First-principles data

- Cu10BaP4 [C2/m, no. 12]: r2SCAN second-order elastic constant C11 138 GPa, second-order elastic constant C12 68.4 GPa, second-order elastic constant C13 72.3 GPa, second-order elastic constant C22 179 GPa, second-order elastic constant C23 84.0 GPa, second-order elastic constant C33 187 GPa
- Zr21S8 [I4/m, no. 87]: r2SCAN second-order elastic constant C11 203 GPa, second-order elastic constant C12 84.2 GPa, second-order elastic constant C13 93.7 GPa, second-order elastic constant C33 183 GPa, second-order elastic constant C44 61.3 GPa, second-order elastic constant C66 60.1 GPa
- RhZr2Hf [Cmcm, no. 63]: r2SCAN second-order elastic constant C11 167 GPa, second-order elastic constant C12 90.0 GPa, second-order elastic constant C13 90.5 GPa, second-order elastic constant C22 131 GPa, second-order elastic constant C23 98.2 GPa, second-order elastic constant C33 169 GPa
- AlNi3CaB [P6/mmm, no. 191]: r2SCAN second-order elastic constant C11 202 GPa, second-order elastic constant C12 108 GPa, second-order elastic constant C13 77.2 GPa, second-order elastic constant C33 302 GPa, second-order elastic constant C44 74.1 GPa
- Mg14NiFeO16 [Pmmm]: r²SCAN+U second-order elastic constant C11 322 GPa, second-order elastic constant C12 98.7 GPa, second-order elastic constant C13 99.6 GPa, second-order elastic constant C22 312 GPa, second-order elastic constant C23 95.8 GPa, second-order elastic constant C33 311 GPa
- Zn11CuY [C2/m, no. 12]: r2SCAN second-order elastic constant C11 140 GPa, second-order elastic constant C12 70.6 GPa, second-order elastic constant C13 66.3 GPa, second-order elastic constant C22 171 GPa, second-order elastic constant C23 67.2 GPa, second-order elastic constant C33 170 GPa
- OsTm2B6 [Pbam, no. 55]: r2SCAN second-order elastic constant C11 515 GPa, second-order elastic constant C12 69.4 GPa, second-order elastic constant C13 105 GPa, second-order elastic constant C22 524 GPa, second-order elastic constant C23 95.4 GPa, second-order elastic constant C33 468 GPa
- Pt7Ni5 [Pmm2, no. 25]: r2SCAN second-order elastic constant C11 398 GPa, second-order elastic constant C12 129 GPa, second-order elastic constant C13 178 GPa, second-order elastic constant C22 382 GPa, second-order elastic constant C23 179 GPa, second-order elastic constant C33 286 GPa
- HfS2 [R-3m, no. 166]: r²SCAN+rVV10 second-order elastic constant C11 151 GPa, second-order elastic constant C12 29.1 GPa, second-order elastic constant C13 8.8 GPa, second-order elastic constant C33 34.9 GPa, second-order elastic constant C44 6.2 GPa, second-order elastic constant C14 -0.1 GPa
- Fe2NpGe2 [C2/m, no. 12]: r2SCAN second-order elastic constant C11 166 GPa, second-order elastic constant C12 74.5 GPa, second-order elastic constant C13 59.1 GPa, second-order elastic constant C22 154 GPa, second-order elastic constant C23 84.8 GPa, second-order elastic constant C33 152 GPa
- Zn2Au2Mg2Y [R-3m, no. 166]: r2SCAN second-order elastic constant C11 150 GPa, second-order elastic constant C12 82.3 GPa, second-order elastic constant C13 53.5 GPa, second-order elastic constant C33 81.8 GPa, second-order elastic constant C44 26.7 GPa, second-order elastic constant C14 1.2 GPa
- Ga3IrHf2 [Cm, no. 8]: r2SCAN second-order elastic constant C44 68.3 GPa, second-order elastic constant C55 59.1 GPa, second-order elastic constant C66 63.7 GPa, second-order elastic constant C15 5.6 GPa, second-order elastic constant C25 11.7 GPa, second-order elastic constant C35 17.5 GPa
- La2CuTiO6 [P21/c]: r2SCAN (remark: elastically unstable) second-order elastic constant C46 -18.5 GPa
- Eu3Pt7B2 [R-3m]: r2SCAN second-order elastic constant C11 264 GPa, second-order elastic constant C12 103 GPa, second-order elastic constant C13 96.6 GPa, second-order elastic constant C33 262 GPa, second-order elastic constant C44 52.4 GPa, second-order elastic constant C14 7.0 GPa
- AuNi4Tb [F-43m, no. 216]: r2SCAN second-order elastic constant C11 245 GPa, second-order elastic constant C12 119 GPa, second-order elastic constant C44 76.1 GPa
- La2PtO4 [I4/mmm]: r2SCAN second-order elastic constant C11 321 GPa, second-order elastic constant C12 118 GPa, second-order elastic constant C13 68.4 GPa, second-order elastic constant C33 188 GPa, second-order elastic constant C44 38.8 GPa, second-order elastic constant C66 86.5 GPa